First-principles data

Formula	Space group	System	Functional	Result
Li2Al4Te7 (lithium aluminum telluride)	C2	-	r²SCAN	V/N 31.1 A^3/atom
HfSb (hafnium antimonide)	P63/mmc	-	r²SCAN	V/N 24.8 A^3/atom
Mg0.25Mn0.75Se	P63mc	statistically disordered mixed crystal	r2SCAN+rVV10	theoretical density 4.18 g/cm^3; departure of the cell volume from Vegard's law (positive if larger) 0.3 %
CaHgI2 (calcium mercury iodide)	R-3m	(11-20) surface, 6.6 Å film	r²SCAN	γ_surf 0.23 J m-2